Computed values

| formula | space group | system | theory | remark | result |
|---|---|---|---|---|---|
| Cr(C3H6O)2(SCN)2 | P-1 | - | r2SCAN+rVV10 | - | mean-field transition temperature TMF 172 K; TCW -174 K |
| Cr4MnAl | No. 123 | - | r2SCAN with spin–orbit coupling | - | MAE per unit volume 0.30 MJ/m³; magnetocrystalline anisotropy energy 0.031 meV per magnetic atom; magnetic hardness parameter κ 1.09; theoretical maximum energy product 63 kJ/m³; net spin magnetization 0.56 T |
| SrAm2(PO4)2 | R-3m | - | r2SCAN | - | effective mass of electrons in the (001) plane 0.37 m_e; c-axis electron effective mass 0.48 m_e |
| NaCaVO4 | No. 63 | Mo-on-vanadium substitution (Mo(V)), site fraction 1/4 | PBEsol | - | substitution energy E_sub 3.12 eV |
| ScSbO3 | No. 160 | - | r2SCAN | - | effective mass of electrons in the (001) plane 0.59 m_e; c-axis electron effective mass 0.73 m_e |
| VNbCSn | No. 187 | - | PBEsol | - | volume per atom 14.3 Å^3/atom |
| BaPb3S4 | No. 65 | - | r2SCAN+rVV10 | - | minimum Pb–S interatomic distance 2.97 angstrom; minimum Ba–S interatomic distance 3.08 angstrom |
| PdAg2Zn4 | No. 10 | - | r2SCAN | - | B0 104 GPa |
| Na2CaZrSi2O7F2 | P21/c | - | r2SCAN | - | mean Na Bader volume 8.3 Å^3; mean Ca Bader volume 11.9 Å^3; mean Zr Bader volume 10.0 Å^3; mean Si Bader volume 2.8 Å^3; mean O Bader volume 16.4 Å^3; mean F Bader volume 16.1 Å^3 |
| Gd2Ni2Sn | No. 65 | - | r2SCAN | - | mean Gd Bader volume 18.1 Å^3; mean Ni Bader volume 17.9 Å^3; mean Sn Bader volume 30.9 Å^3 |
| Zr-terminated orthorhombic perovskite-type SrZrO3 (101) covered by Sn (100) | - | - | r2SCAN+rVV10 with HSE06 band edges | - | n-SBH 1.66 eV |
| CrVS4 | P-6m2 | - | r2SCAN+rVV10 shifted to the HSE06 gap | - | calculated excess of the optical onset over the energy gap 0.53 eV; absorption threshold for vertical transitions at α = 10 μm⁻¹ 1.12 eV; direct absorption coefficient at 589 nm 20 per μm; ideal solar cell efficiency η (thickness L = 0.5 μm, direct absorption) 10.8 % |
| La2AgZn4Al3 | P-4m2 | - | r2SCAN | - | width of the hyperbolic frequency range 0.00 eV; average interband dielectric loss factor ε″ over the 800–2500 nm band 31 |
| EuTiO3Cl | No. 12 | for T = 300 K | r2SCAN | - | cubic anharmonic force as a percentage of the harmonic force at classical thermal displacements 15; % of heat-carrying phonon scattering from 4ph processes 7; 100 × κC/(κP + κC) 10 |
| Mn4AsP3 | No. 25 | - | r2SCAN | - | volume per atom 15.0 Å^3/atom |
| In5Ga3Se5S3 | P3m1 | N substituting for S (site 1 of 3), 1 in 9 | HSE06+D3(BJ) | doubtful | calculated max. energy gap near EF 0.691 eV; total magnetic moment per cell 1 μB; largest on-site spin moment 0.403 μB |